Calculated properties

trigonal Sn2Ge7Si3 [P3m1, no. 156], +3% shear, axes [1-100] and [11-20] by PET-OMat-S (machine-learned potential) → lowest optical phonon frequency at Γ (imaginary shown as negative) 34.70 cm^-1
tetragonal MgVRu2 [P4/mmm, no. 123] by PET-OMat-S (machine-learned potential) → lowest optical phonon frequency at Γ (imaginary shown as negative) 69.60 cm^-1